Calculated properties

With DFT-PBEsol, we obtain for As1 Na2 O4 Y1 (P2/m) a bulk modulus of 93 GPa.
Calculations on ZnSiSe3 (R-3) with DFT-PBEsol yield a bulk modulus of 38 GPa.
Calculations on LuBi(BO3)2 (R-3) with DFT-r2SCAN yield a bulk modulus of 144 GPa.
With DFT-r2SCAN, we obtain for Mo1 Rh6 Zn5 (Cmmm) a bulk modulus of 208 GPa.
Calculations on As2 Ba3 O6 (P-1) with DFT-r2SCAN yield a bulk modulus of 52 GPa.
Calculations on L21 TiFe2Si (fixed TiFe2Ge cell) with PET-OMat-S (machine-learned potential) yield a bulk modulus of 179 GPa.
Calculations on Cs2 F4 Ni1 (I4/mmm) with MACE-MPA-0 (machine-learned potential) yield a bulk modulus of 36 GPa.
With LAK, we obtain for cyanospinel K2Zn(CN)4 a bulk modulus of 23 GPa.